First-principles data

r²SCANh run on cesium nickel trichloride [P6_3/mmc, hexagonal] (remark: other calculations of this phase find no net moment) finished: net moment = 2.0 μB per formula unit
PBE0 run on CaNa2O12P4 [P4/nbm, tetragonal] finished: net moment = 0.00 μB/formula unit
PBEsol run on PtVSi [P63/mmc] finished: total spin moment = 0.43 μB per formula unit
r2SCAN run on Fe20Lu2Ta5V3 [I-4m2, tetragonal] finished: net magnetic moment = 41.53 μB/formula unit
rSCAN run on CoLi7Mn4O12 [C2, monoclinic] (remark: not the ground state) finished: magnetic moment = 14.00 μB per formula unit
r2SCAN run on Mn3O8Te [P2, monoclinic] (remark: another spin order may be lower) finished: magnetic moment = 11.00 μB per formula unit
PBEsol run on Ba4O12Ru2TaZr [R-3m, rhombohedral] (remark: another spin order may be lower) finished: net magnetic moment per formula unit = 3.0 μB
r2SCAN run on AlGa2InO6 [P2_1/m, monoclinic] finished: total spin moment = 0.00 μB per formula unit
rev-vdW-DF2 run on beta-PbO [Pbcm] finished: magnetic moment per formula unit = 0.00 μB
PBEsol run on CeO [R3m] (remark: not the ground state) finished: net magnetic moment = 0.13 μB/formula unit
PBE run on Co3FeNi3Pd5 [P31m, trigonal] (remark: another spin order may be lower) finished: net magnetic moment = 12.09 μB per formula unit
r2SCAN run on AsMnZn [P4/nmm, tetragonal] finished: net magnetic moment = 0.00 μB/formula unit
r²SCANh run on calcium hafnate [Imma, orthorhombic] finished: magnetic moment = 0.00 μB/formula unit
r²SCAN+rVV10 run on Ca3Se2Te [Pmmn, orthorhombic] finished: total spin moment = 0.00 μB per formula unit
r2SCAN run on AsCoFe [P-62m, hexagonal] finished: magnetic moment per formula unit = 0.00 μB
r²SCAN+rVV10 run on Mg2N5SbSc2 [P-1, triclinic] finished: total spin moment = 0.00 μB/formula unit